Computed values

Crystal	Symmetry	Theory	Result
Ca2HfVO6	P21/c	r2SCAN+U	volume of the unit cell 234.8 Å³; number of formula units Z 2; volume per atom 11.74 Å³
hexagonal W5B21	P63/m	RPBE	unit cell volume 452.9 Å³; number of atoms in the cell 52
monoclinic Ta2ZnBrCl5	Cm	r2SCAN+D3(BJ)	volume of the conventional unit cell (Z = 2) 378.1 Å³
Mg3(SO4)2(SeO4)	I41/amd	r2SCAN	volume of the unit cell (Z = 4) 764.6 Å³; volume per atom 10.62 Å³
orthorhombic InGaSeTe	Fmmm	PBE	unit-cell volume (32 atoms) 936.3 Å³; volume per atom 29.26 Å³
HfZr2TiSe8	P-4m2	r2SCAN	volume of the unit cell 280.8 Å³; number of formula units Z 1; volume per atom 23.40 Å³
monoclinic LaY2Tl3S3TeSe2	Cm	HSE06	cell volume V 717.5 Å³; number of formula units Z 2
trigonal YScAlN3	P3m1	SevenNet-l3i5 (machine-learned potential)	volume of the conventional unit cell 69.43 Å³; number of formula units Z 1; volume per atom 11.57 Å³
cubic CaCu2In	Fm-3m	r2SCAN	conventional cell volume (Z = 4) 292.8 Å³
monoclinic MnOs2O6	C2/m	r2SCAN	volume of the conventional unit cell 179.3 Å³; number of formula units Z 2
orthorhombic TaNbRu2Co4	Pmm2	MACE-MPA-0 (machine-learned potential)	unit-cell volume (8 atoms) 105.1 Å³
rhombohedral Sc2Mg12N3	R-3m	r2SCAN	unit cell volume (hexagonal axes, Z = 3) 951.7 Å³; volume per atom 18.66 Å³
tetragonal LaRh2SiAs	I4mm	PET-OMAD-S (machine-learned potential)	unit-cell volume 175.2 Å³; number of atoms in the cell 10
Sc2Fe3Si3	Cmcm	r2SCAN	volume of the conventional unit cell 459.5 Å³; number of formula units Z 4; volume per atom 14.36 Å³
C15 ScCo2	-	PBEsol	cell volume V (Z = 8) 311.0 Å³
cubic ZrRuNiZn	F-43m	MACE-MPA-0 (machine-learned potential)	unit cell volume 240.5 Å³; number of formula units Z 4
lithium fluoride	-	r2SCAN	volume of the conventional unit cell (8 atoms) 63.53 Å³
tetragonal Mn2RuCu	P4/mmm	r2SCAN	unit cell volume 52.72 Å³; number of formula units Z 1
Pr2Si2C9	P6/mmm	r2SCAN+rVV10	volume of the conventional unit cell 332.0 Å³; number of atoms in the cell 26; volume per atom 12.77 Å³
Cs2MgSnO4	I-4	r2SCAN	cell volume (16 atoms) 320.2 Å³; volume per atom 20.01 Å³
Ni3WO6	R3	PBE+U	cell volume V (hexagonal axes, Z = 3) 321.0 Å³; volume per atom 10.70 Å³
Mg7S2Se3Te2	R3m	MACE-MPA-0 (machine-learned potential)	volume of the unit cell (hexagonal axes, 42 atoms) 1175 Å³; volume per atom 27.97 Å³
tetragonal Ti2NbGe2	P4/mbm	r2SCAN	cell volume V 161.5 Å³; number of formula units Z 2; volume per atom 16.15 Å³
cubic Th8C7	Fm-3m	r2SCAN	unit cell volume (Z = 4) 1223 Å³
Bi2Te5	C2/m	HSE06+D3(BJ)	unit cell volume (14 atoms) 455.4 Å³
Sb2SeTe2	R-3m	PET-OMat-S+D3(BJ) (machine-learned potential)	unit cell volume (hexagonal axes) 897.8 Å³; number of atoms in the cell 30; volume per atom 29.93 Å³
hexagonal Ca3Bi2Sb	P63/mcm	r2SCAN+rVV10	unit cell volume 402.2 Å³; number of formula units Z 2; volume per atom 33.52 Å³
trigonal Hg3Zn3S5Se	P3m1	PBEsol	cell volume (Z = 1) 272.4 Å³
tetragonal Cs2SrMnI2Br4	I4/mmm	HSE06	unit cell volume 801.6 Å³; number of atoms in the cell 20
Cd2HgZn3Te6	P3m1	r2SCAN	unit cell volume 382.4 Å³; number of atoms in the cell 12
Ba2CuSi2O7	P-421m	r2SCAN	volume of the conventional unit cell 366.5 Å³; number of formula units Z 2
orthorhombic barium orthosilicate	-	r2SCAN	unit cell volume 447.7 Å³; number of formula units Z 4; volume per atom 15.99 Å³